Simulation summary

| Formula | Symmetry | Method | Result |
|---|---|---|---|
| Al3Ni2Er | P6/mmm, no. 191 | DFT-PBE | unit cell volume 282.8 Å³; number of atoms in the cell 18; volume per atom 15.71 Å³ |
| PtSi51 | P1, no. 1 | DFT-r2SCAN | conventional cell volume 1046 Å³; number of atoms in the cell 52 |
| C2H5N3S2 | P21/c, no. 14 | r2SCAN+rVV10 | unit cell volume 562.6 Å³; number of formula units Z 4 |
| ZnBeGe2As4 | I-4, no. 82 | revPBE0 | unit cell volume 343.7 Å³; number of atoms in the cell 16 |
| 2H-WTe2 | P63/mmc | rev-vdW-DF2 | cell volume 159.3 Å³; number of formula units Z 2 |
| Al7GaAs8 | C2/m, no. 12 | PET-OMAD-S (machine-learned potential) | conventional cell volume 581.0 Å³; number of formula units Z 2 |
| FrAuPuSe3 | Cmcm | r2SCAN+rVV10 | unit-cell volume (Z = 4) 726.7 Å³ |
| orthorhombic OsB2 | - | rev-vdW-DF2 | cell volume (6 atoms) 55.20 Å³ |